Computed values

AgVO(AsO4) in C2/c by r²SCAN+U => Néel point 14 K, mean-field estimate of the ordering temperature 36 K, Weiss temperature 30 K, spin-wave bandwidth 33 meV, maximum magnon velocity 3.3 km/s, min. magnon speed 0.77 km/s
Pt2S2SeTe in P2/m, neutral missing Se atom, 24-site supercell, all Δμ = 0 relative to the elemental phases by rVV10 => formation enthalpy 1.7 eV